Mg3FeO4 (#12), start: HSE06; spin-polarised G₀W₀@HSE06; height of the lowest empty d state above the conduction band bottom from one-shot GW on top of HSE06: 0.24 eV